Simulation summary

* La4CoAu2 (space group C2/m, no. 12): r2SCAN L* 79, CIELAB a* 1, CIELAB b* 2, C*ab 2
* ThRh2Zn (space group P4/mmm, no. 123): PBEsol density 12.11 g cm⁻³, formation energy with respect to competing phases 4 meV/atom, DOS at the Fermi level 0.26 per eV per atom
* Pd5AlSi(001) slab (space group P4/mmm, no. 123), outermost layer 2 Pd, subsurface Si: r2SCAN work function φ 4.79 eV
* Lu3HgN (space group Pm-3m, no. 221): HSE06 computed bandgap energy 0.00 eV
* C13H14ClN5 (space group P-1, no. 2): r2SCAN+rVV10 stiffness matrix element C24 -0.3 GPa, stiffness matrix element C25 0.4 GPa, stiffness matrix element C26 -0.8 GPa, stiffness matrix element C34 -9.6 GPa, stiffness matrix element C35 1.7 GPa, stiffness matrix element C36 -3.4 GPa
* Hg2Zn2SeTe3 (space group P-4m2, no. 115): LDA formation energy -0.29 eV atom⁻¹
* Ru4Co4Au (space group I4/mmm): PBEsol average DOS within approximately ±0.4 eV of the Fermi level 1.345 states/eV per atom, excess enthalpy over a mechanical mixture of I4/mmm Ru4Au5 and I4/mmm Ru4Co5 37.83 meV/atom
* NaTlNpTe3 (space group P2_1/m, no. 11): r2SCAN+rVV10 hole mass 3° off the a-axis 0.56 m_e, hole mass along the b-axis 1.4 m_e, valence-band hole effective mass at an angle of 3° to the reciprocal axis c* 9.8 m_e